| formula | symmetry | functional | r2SCAN upper-to-lower edge frequency ratio of the lowest phonon band gap (1 if no gap) | zero-point energy (r2SCAN) [meV/atom] | vibrational entropy S_vib at 298 K (r2SCAN) [J/(mol K)] |
|---|---|---|---|---|---|
| TaCoSi | Pnma | r2SCAN, harmonic | 1.06 | 48.5 | 72.9 |
| rhombohedral B12Ta3W2 | R-3m | r2SCAN, harmonic | 2.17 | 94.0 | 236 |